Simulation summary

Compound; Symmetry; Case; Method; Result
K2CuCrF6; Fm-3m; -; a learned potential, on slabs that it relaxed and DFT didn't; "area-weighted surface energy of the Wulff shape (MLIP-relaxed slabs, no DFT relaxation) 0.41 J m-2; relative area of the predominant {hkl} family on the equilibrium crystal shape (ECS), from MLIP-optimized slabs without DFT reoptimization 78 %; flatness of the Wulff polyhedron based on surface slabs relaxed only with a machine-learned force field 1; elongation of the Wulff polyhedron based on surface slabs relaxed by a machine-learned force field instead of DFT 1; equilibrium morphology sphericity (slabs optimised by ML potential, not by DFT) 0.91"
K₂Y₄C₆Te₅; #164; -; a learned potential, on slabs that it relaxed and DFT didn't; "area-weighted surface energy of the Wulff shape (MLIP-relaxed slabs, no DFT relaxation) 0.62 J m-2; relative area of the predominant {hkl} family on the equilibrium crystal shape (ECS), from MLIP-optimized slabs without DFT reoptimization 58 %; flatness of the Wulff polyhedron based on surface slabs relaxed only with a machine-learned force field 2.8; elongation of the Wulff polyhedron based on surface slabs relaxed by a machine-learned force field instead of DFT 1; equilibrium morphology sphericity (slabs optimised by ML potential, not by DFT) 0.74"
LaPt₄In; #216; face: (1 0 0); a learned potential, on slabs that it relaxed and DFT didn't; "area-weighted surface energy of the Wulff shape (MLIP-relaxed slabs, no DFT relaxation) 1.80 J m-2; relative area of the predominant {hkl} family on the equilibrium crystal shape (ECS), from MLIP-optimized slabs without DFT reoptimization 35 %; flatness of the Wulff polyhedron based on surface slabs relaxed only with a machine-learned force field 1; elongation of the Wulff polyhedron based on surface slabs relaxed by a machine-learned force field instead of DFT 1; equilibrium morphology sphericity (slabs optimised by ML potential, not by DFT) 0.98; proportion of the equilibrium habit covered by {100} faces, based on MLP-relaxed slabs without DFT re-relaxation 17 %"
Ni₂FeO₂(BO₃); #55; -; a learned potential, on slabs that it relaxed and DFT didn't; "area-weighted surface energy of the Wulff shape (MLIP-relaxed slabs, no DFT relaxation) 1.58 J m-2; relative area of the predominant {hkl} family on the equilibrium crystal shape (ECS), from MLIP-optimized slabs without DFT reoptimization 38 %; flatness of the Wulff polyhedron based on surface slabs relaxed only with a machine-learned force field 1.29; elongation of the Wulff polyhedron based on surface slabs relaxed by a machine-learned force field instead of DFT 1.24; equilibrium morphology sphericity (slabs optimised by ML potential, not by DFT) 0.89"